DFT results

r2SCAN+U gives CaW$_2$O$_2$(PO$_4$)$_2$ [Fddd, No. 70] a Ca-site V$_{zz}$ of -1.05 ×10²¹ V/m², a (V$_{xx}$ − V$_{yy}$)/V$_{zz}$ at the Ca site of 0.91, a magnitude of the Ca quadrupole coupling constant of 1.04 MHz, a highest zero-field quadrupole resonance frequency of the Ca nuclei of 0.203 MHz, a W-site V$_{zz}$ of -66.1 ×10²¹ V/m² and a (V$_{xx}$ − V$_{yy}$)/V$_{zz}$ at the W site of 0.27. r²SCAN predicts that BaMgIrO$_6$ [P312, No. 149] has a Ba-site V$_{zz}$ of -1.54 ×10²¹ V/m², a (V$_{xx}$ − V$_{yy}$)/V$_{zz}$ at the Ba site of 0.24, a magnitude of the Ba quadrupole coupling constant of 8.79 MHz, a highest zero-field quadrupole resonance frequency of the Ba nuclei of 4.44 MHz, a Mg-site V$_{zz}$ of 0.25 ×10²¹ V/m² and a (V$_{xx}$ − V$_{yy}$)/V$_{zz}$ at the Mg site of 0.28. r²SCAN predicts that AcZnSnH [P3m1, No. 156] has a Sn-site V$_{zz}$ of -6.86 ×10²¹ V/m², a (V$_{xx}$ − V$_{yy}$)/V$_{zz}$ at the Sn site of 0.00, a H-site V$_{zz}$ of 0.137 ×10²¹ V/m², a (V$_{xx}$ − V$_{yy}$)/V$_{zz}$ at the H site of 0.00, a magnitude of the H quadrupole coupling constant of 0.0095 MHz and a highest zero-field quadrupole resonance frequency of the H nuclei of 0.0071 MHz. r²SCAN gives SrGaAsO [P6$_3$mc, No. 186] an O-site V$_{zz}$ of 6.21 ×10²¹ V/m², a (V$_{xx}$ − V$_{yy}$)/V$_{zz}$ at the O site of 0.00, a magnitude of the O quadrupole coupling constant of 3.84 MHz and a highest zero-field quadrupole resonance frequency of the O nuclei of 1.15 MHz. r²SCAN gives Sr$_3$BN$_3$ [P4/mmm, No. 123] a B-site V$_{zz}$ of -3.46 ×10²¹ V/m², a (V$_{xx}$ − V$_{yy}$)/V$_{zz}$ at the B site of 0.00, a magnitude of the B quadrupole coupling constant of 3.40 MHz and a highest zero-field quadrupole resonance frequency of the B nuclei of 1.70 MHz. r2SCAN+rVV10 predicts that PbGaBrCl$_2$ [P2$_1$/m, No. 11] has a Br-site V$_{zz}$ of -6.19 ×10²¹ V/m², a (V$_{xx}$ − V$_{yy}$)/V$_{zz}$ at the Br site of 0.10, a magnitude of the Br quadrupole coupling constant of 46.2 MHz and a highest zero-field quadrupole resonance frequency of the Br nuclei of 23.1 MHz. r2SCAN+U predicts that NiCo$_3$O$_8$ [C2/m, No. 12] has a Ni-site V$_{zz}$ of -1.75 ×10²¹ V/m², a (V$_{xx}$ − V$_{yy}$)/V$_{zz}$ at the Ni site of 0.82, a magnitude of the Ni quadrupole coupling constant of 6.85 MHz and a highest zero-field quadrupole resonance frequency of the Ni nuclei of 3.79 MHz. r2SCAN+rVV10 predicts that BePH [C2/m, No. 12] has a Be-site V$_{zz}$ of 0.128 ×10²¹ V/m², a (V$_{xx}$ − V$_{yy}$)/V$_{zz}$ at the Be site of 0.06, a magnitude of the Be quadrupole coupling constant of 0.164 MHz, a highest zero-field quadrupole resonance frequency of the Be nuclei of 0.082 MHz, a P-site V$_{zz}$ of 6.15 ×10²¹ V/m² and a (V$_{xx}$ − V$_{yy}$)/V$_{zz}$ at the P site of 0.00. r2SCAN+U gives Na$_5$Cu$_3$HAs$_4$O$_{16}$ [P$\bar{1}$, No. 2] a H-site V$_{zz}$ of 0.51 ×10²¹ V/m², a (V$_{xx}$ − V$_{yy}$)/V$_{zz}$ at the H site of 0.30, a magnitude of the H quadrupole coupling constant of 0.035 MHz and a highest zero-field quadrupole resonance frequency of the H nuclei of 0.029 MHz. r²SCAN predicts that CsLaMo$_2$O$_8$ [P$\bar{3}$m1, No. 164] has a Cs-site V$_{zz}$ of -4.83 ×10²¹ V/m², a (V$_{xx}$ − V$_{yy}$)/V$_{zz}$ at the Cs site of 0.00, a magnitude of the Cs quadrupole coupling constant of 0.400 MHz, a highest zero-field quadrupole resonance frequency of the Cs nuclei of 0.086 MHz, a La-site V$_{zz}$ of -10.1 ×10²¹ V/m² and a (V$_{xx}$ − V$_{yy}$)/V$_{zz}$ at the La site of 0.00. r²SCAN predicts that Mg$_4$Ir$_2$Au [I4/mmm, No. 139] has a Mg-site V$_{zz}$ of 2.86 ×10²¹ V/m², a (V$_{xx}$ − V$_{yy}$)/V$_{zz}$ at the Mg site of 0.61, a magnitude of the Mg quadrupole coupling constant of 13.7 MHz and a highest zero-field quadrupole resonance frequency of the Mg nuclei of 3.88 MHz. r²SCAN predicts that Ra$_2$La(CO$_3$)$_3$F [P2$_1$/m, No. 11] has a La-site V$_{zz}$ of -5.69 ×10²¹ V/m², a (V$_{xx}$ − V$_{yy}$)/V$_{zz}$ at the La site of 0.36, a magnitude of the La quadrupole coupling constant of 28.3 MHz, a highest zero-field quadrupole resonance frequency of the La nuclei of 5.99 MHz, a F-site V$_{zz}$ of 1.31 ×10²¹ V/m² and a (V$_{xx}$ − V$_{yy}$)/V$_{zz}$ at the F site of 0.76. r2SCAN+U predicts that CaMnF$_5$ [P2$_1$/c, No. 14] has a Ca-site V$_{zz}$ of -1.49 ×10²¹ V/m², a (V$_{xx}$ − V$_{yy}$)/V$_{zz}$ at the Ca site of 0.42, a magnitude of the Ca quadrupole coupling constant of 1.47 MHz, a highest zero-field quadrupole resonance frequency of the Ca nuclei of 0.310 MHz, a Mn-site V$_{zz}$ of -7.63 ×10²¹ V/m² and a (V$_{xx}$ − V$_{yy}$)/V$_{zz}$ at the Mn site of 0.09. r²SCAN gives Na$_2$PuSnS$_4$ [P2/m, No. 10] a Sn-site V$_{zz}$ of 1.43 ×10²¹ V/m² and a (V$_{xx}$ − V$_{yy}$)/V$_{zz}$ at the Sn site of 0.26. r²SCAN predicts that Rh$_4$PdPt$_3$ [C2/m, No. 12] has a Pd-site V$_{zz}$ of 1.07 ×10²¹ V/m², a (V$_{xx}$ − V$_{yy}$)/V$_{zz}$ at the Pd site of 0.03, a magnitude of the Pd quadrupole coupling constant of 17.1 MHz and a highest zero-field quadrupole resonance frequency of the Pd nuclei of 5.13 MHz. r²SCAN predicts that KAlGe$_3$O$_8$ [Cm, No. 8] has a K-site V$_{zz}$ of 3.09 ×10²¹ V/m², a (V$_{xx}$ − V$_{yy}$)/V$_{zz}$ at the K site of 0.46, a magnitude of the K quadrupole coupling constant of 4.50 MHz, a highest zero-field quadrupole resonance frequency of the K nuclei of 2.33 MHz, an Al-site V$_{zz}$ of 1.00 ×10²¹ V/m² and a (V$_{xx}$ − V$_{yy}$)/V$_{zz}$ at the Al site of 0.92. r2SCAN+U+rVV10 gives WSe$_6$ICl$_6$ [P$\bar{1}$, No. 2] a W-site V$_{zz}$ of 28.9 ×10²¹ V/m², a (V$_{xx}$ − V$_{yy}$)/V$_{zz}$ at the W site of 0.18, an I-site V$_{zz}$ of 141 ×10²¹ V/m², a (V$_{xx}$ − V$_{yy}$)/V$_{zz}$ at the I site of 0.01, a magnitude of the I quadrupole coupling constant of 2344 MHz and a highest zero-field quadrupole resonance frequency of the I nuclei of 703 MHz. r²SCAN predicts that Li$_2$BeSiS$_4$ [I$\bar{4}$, No. 82] has a S-site V$_{zz}$ of 11.6 ×10²¹ V/m², a (V$_{xx}$ − V$_{yy}$)/V$_{zz}$ at the S site of 0.44, a magnitude of the S quadrupole coupling constant of 19.4 MHz and a highest zero-field quadrupole resonance frequency of the S nuclei of 10.0 MHz. r²SCAN predicts that YCoAl3 [Pnma] has an Y-site V$_{zz}$ of 6.02 ×10²¹ V/m², a (V$_{xx}$ − V$_{yy}$)/V$_{zz}$ at the Y site of 0.65, a Co-site V$_{zz}$ of 3.23 ×10²¹ V/m², a (V$_{xx}$ − V$_{yy}$)/V$_{zz}$ at the Co site of 0.84, a magnitude of the Co quadrupole coupling constant of 32.8 MHz and a highest zero-field quadrupole resonance frequency of the Co nuclei of 6.50 MHz. r2SCAN+rVV10 gives C$_{22}$H$_{38}$Cl$_2$O$_8$P$_2$Pt [P$\bar{1}$, No. 2] a P-site V$_{zz}$ of 9.77 ×10²¹ V/m², a (V$_{xx}$ − V$_{yy}$)/V$_{zz}$ at the P site of 0.62, a Cl-site V$_{zz}$ of 23.6 ×10²¹ V/m², a (V$_{xx}$ − V$_{yy}$)/V$_{zz}$ at the Cl site of 0.18, a magnitude of the Cl quadrupole coupling constant of 46.7 MHz and a highest zero-field quadrupole resonance frequency of the Cl nuclei of 23.5 MHz. r2SCAN+rVV10 gives C$_5$H$_7$ClNO$_4$PZn [P2$_1$/c, No. 14] a N-site V$_{zz}$ of 1.81 ×10²¹ V/m², a (V$_{xx}$ − V$_{yy}$)/V$_{zz}$ at the N site of 0.45, a magnitude of the N quadrupole coupling constant of 0.895 MHz, a highest zero-field quadrupole resonance frequency of the N nuclei of 0.772 MHz, a Zn-site V$_{zz}$ of -1.32 ×10²¹ V/m² and a (V$_{xx}$ − V$_{yy}$)/V$_{zz}$ at the Zn site of 0.56. r2SCAN+rVV10 gives C$_{12}$H$_{12}$Cl$_4$CuN$_2$ [P$\bar{1}$, No. 2] a N-site V$_{zz}$ of 1.93 ×10²¹ V/m², a (V$_{xx}$ − V$_{yy}$)/V$_{zz}$ at the N site of 0.22, a magnitude of the N quadrupole coupling constant of 0.955 MHz, a highest zero-field quadrupole resonance frequency of the N nuclei of 0.769 MHz, a Cu-site V$_{zz}$ of -7.48 ×10²¹ V/m² and a (V$_{xx}$ − V$_{yy}$)/V$_{zz}$ at the Cu site of 0.04. r2SCAN+rVV10 gives BaAgAs [P6$_3$/mmc, No. 194] an As-site V$_{zz}$ of -10.8 ×10²¹ V/m², a (V$_{xx}$ − V$_{yy}$)/V$_{zz}$ at the As site of 0.00, a magnitude of the As quadrupole coupling constant of 81.5 MHz and a highest zero-field quadrupole resonance frequency of the As nuclei of 40.7 MHz. r²SCAN gives MgPdZn [Imma, No. 74] a Mg-site V$_{zz}$ of 0.58 ×10²¹ V/m², a (V$_{xx}$ − V$_{yy}$)/V$_{zz}$ at the Mg site of 0.51, a magnitude of the Mg quadrupole coupling constant of 2.80 MHz, a highest zero-field quadrupole resonance frequency of the Mg nuclei of 0.803 MHz, a Pd-site V$_{zz}$ of -11.3 ×10²¹ V/m² and a (V$_{xx}$ − V$_{yy}$)/V$_{zz}$ at the Pd site of 0.11. r²SCAN gives BaGd2Si2S8 [Cc] a Ba-site V$_{zz}$ of 5.92 ×10²¹ V/m², a (V$_{xx}$ − V$_{yy}$)/V$_{zz}$ at the Ba site of 0.45, a magnitude of the Ba quadrupole coupling constant of 33.8 MHz and a highest zero-field quadrupole resonance frequency of the Ba nuclei of 17.5 MHz. r²SCAN predicts that LaFe$_2$Si [R$\bar{3}$m, No. 166] has a Si-site V$_{zz}$ of 5.83 ×10²¹ V/m² and a (V$_{xx}$ − V$_{yy}$)/V$_{zz}$ at the Si site of 0.00. r²SCAN gives Pd$_4$CuAg$_4$ [I4/mmm, No. 139] a Pd-site V$_{zz}$ of 1.49 ×10²¹ V/m², a (V$_{xx}$ − V$_{yy}$)/V$_{zz}$ at the Pd site of 0.48, a magnitude of the Pd quadrupole coupling constant of 23.8 MHz, a highest zero-field quadrupole resonance frequency of the Pd nuclei of 6.85 MHz, a Cu-site V$_{zz}$ of 1.43 ×10²¹ V/m² and a (V$_{xx}$ − V$_{yy}$)/V$_{zz}$ at the Cu site of 0.00. r2SCAN+rVV10 predicts that CsHgIBr$_2$ [P2$_1$/m, No. 11] has a Cs-site V$_{zz}$ of 1.47 ×10²¹ V/m², a (V$_{xx}$ − V$_{yy}$)/V$_{zz}$ at the Cs site of 0.90, a magnitude of the Cs quadrupole coupling constant of 0.122 MHz, a highest zero-field quadrupole resonance frequency of the Cs nuclei of 0.024 MHz, an I-site V$_{zz}$ of 70.0 ×10²¹ V/m² and a (V$_{xx}$ − V$_{yy}$)/V$_{zz}$ at the I site of 0.02. r²SCAN gives Ag$_2$SnGeS$_4$ [Pmn2$_1$, No. 31] an Ag-site V$_{zz}$ of 4.06 ×10²¹ V/m², a (V$_{xx}$ − V$_{yy}$)/V$_{zz}$ at the Ag site of 0.98, a Sn-site V$_{zz}$ of -10.9 ×10²¹ V/m², a (V$_{xx}$ − V$_{yy}$)/V$_{zz}$ at the Sn site of 0.00, a Ge-site V$_{zz}$ of 3.36 ×10²¹ V/m² and a (V$_{xx}$ − V$_{yy}$)/V$_{zz}$ at the Ge site of 0.95. r2SCAN+rVV10 gives C$_{14}$H$_{15}$ClCuN$_2$O$_7$ [P$\bar{1}$, No. 2] a Cu-site V$_{zz}$ of 12.6 ×10²¹ V/m², a (V$_{xx}$ − V$_{yy}$)/V$_{zz}$ at the Cu site of 0.75, a magnitude of the Cu quadrupole coupling constant of 67.3 MHz, a highest zero-field quadrupole resonance frequency of the Cu nuclei of 36.7 MHz, a Cl-site V$_{zz}$ of 13.1 ×10²¹ V/m² and a (V$_{xx}$ − V$_{yy}$)/V$_{zz}$ at the Cl site of 0.18. r²SCAN predicts that La$_2$Rh$_3$Au [R$\bar{3}$m, No. 166] has a La-site V$_{zz}$ of 1.92 ×10²¹ V/m², a (V$_{xx}$ − V$_{yy}$)/V$_{zz}$ at the La site of 0.00, a magnitude of the La quadrupole coupling constant of 9.55 MHz, a highest zero-field quadrupole resonance frequency of the La nuclei of 2.05 MHz, a Rh-site V$_{zz}$ of -9.15 ×10²¹ V/m² and a (V$_{xx}$ − V$_{yy}$)/V$_{zz}$ at the Rh site of 0.09. r²SCAN predicts that PdCu5Si2 [Immm] has a Pd-site V$_{zz}$ of 7.22 ×10²¹ V/m², a (V$_{xx}$ − V$_{yy}$)/V$_{zz}$ at the Pd site of 0.90, a magnitude of the Pd quadrupole coupling constant of 115 MHz, a highest zero-field quadrupole resonance frequency of the Pd nuclei of 31.0 MHz, a Si-site V$_{zz}$ of 3.78 ×10²¹ V/m² and a (V$_{xx}$ − V$_{yy}$)/V$_{zz}$ at the Si site of 0.02.